Calculated properties

| Formula | Space group | Case | Theory | Linear specific heat coefficient γ [mJ/(mol K²)] |
|---|---|---|---|---|
| orthorhombic Co1 Pd3 | Pmmn, #59 | in the CoNi3 lattice | PBEsol+DMFT | 53.16 |
| tetragonal Bi1 V1 Zn1 | I4/mmm, #139 | - | PBEsol+DMFT | 6.864 |
| trigonal Ag2 Cu3 Ru1 | P3m1, #156 | +2.4% biaxial (0001) strain at constant perpendicular cell length | PBEsol+DMFT | 14.970 |
| orthorhombic B4 Mo3 | Immm, #71 | - | PBEsol+DMFT | 8.400 |
| rhombohedral Fe3 Ge1 Sn1 | R-3m, #166 | - | PBEsol+DMFT | 104.90 |
| tetragonal Co3 Ir2 | I4/mmm, #139 | - | PBEsol+DMFT | 67.95 |
| O1 V1 | - | (11-20) slab, approx. thickness 9 Å, Se instead of the outermost O | PBEsol+DMFT | 5.866 |
| Ni4N3 | I4/mmm | on the lattice of Mn4N3 | PBEsol+DMFT | 15.876 |
| hexagonal Co1 Ge1 Ti1 | P-62m, #189 | - | PBEsol+DMFT | 8.523 |
| NiSi2 | Pnnm | on the lattice of PtSi2 | PBEsol+DMFT | 3.006 |
| NbMo2Se4Te2 | P3m1 | - | PBEsol+DMFT | 21.861 |
| MnCo2 | Cmcm | - | PBEsol+DMFT | 12.471 |
| Ta3NbW2C3 | P3m1 | P3m1 order with 25% unlike pairs | PBEsol+DMFT | 8.298 |
| SrWNiAs2 | I-4m2 | - | PBEsol+DMFT | 9.110 |
| hexagonal Ge1 Ti1 Zr1 | P-62m, #189 | - | PBEsol+DMFT | 4.788 |
| orthorhombic Ru1 Sc1 Ta2 | Immm, #71 | - | PBEsol+DMFT | 6.996 |